Calculated properties

CaMgGe (Pnma) by DFT (r2SCAN) => magnetic moment 0.00 μB per atom
alpha-Li₃BN₂ by hybrid DFT (HSE06) => magnetic moment 0.00 μB per atom
LuRhO3 (Pnma) by r2SCAN+rVV10 => magnetic moment 0.00 μB per atom
NiGe₂ (Cmce, no. 64) by DFT (r2SCAN) => magnetic moment 0.00 μB per atom
PtSe₂ (Fd-3m, no. 227) by DFT (r2SCAN) => magnetic moment 0.00 μB per atom
SrY₅As₄ (R-3m, no. 166) by DFT (r2SCAN) (remark: the magnetic order is undecided) => magnetic moment 0.03 μB per atom
PdPtZn₂ (P4/mmm, no. 123) by DFT-PBEsol => magnetic moment 0.00 μB per atom
CaMg₄Sb₂Te₂ (R-3m, no. 166) by rev-vdW-DF2 => magnetic moment 0.00 μB per atom
LuMn₂ (Cmcm, no. 63) by DFT (r2SCAN) => magnetic moment 2.07 μB per atom
CuFe₅O₈ (R-3m, no. 166) by r2SCAN+U => magnetic moment 0.36 μB per atom; vs experiment: Cu0.5Fe2.5O4 (alloy, spinel, Fd-3m): saturation moment per atom 0.723 μB (polycrystal, quenched from 1150 °C)
Ba₂VO₄ (I4/mmm, no. 139) by PBE+U => magnetic moment 0.00 μB per atom
ZrIBr (P21/m) by PBE+D3 => magnetic moment 0.00 μB per atom
Be₆O₃N₂ (R3m, no. 160) by DFT-PBE => magnetic moment 0.00 μB per atom
Mg₂NiReO₆ (R3, no. 146) by r2SCAN+U+rVV10 => magnetic moment 0.00 μB per atom
AlTiO₃ (Pnma, no. 62) by r2SCAN+U => magnetic moment 0.00 μB per atom
SrIr₃B (Pm-3m, no. 221) by r2SCAN+rVV10 => magnetic moment 0.00 μB per atom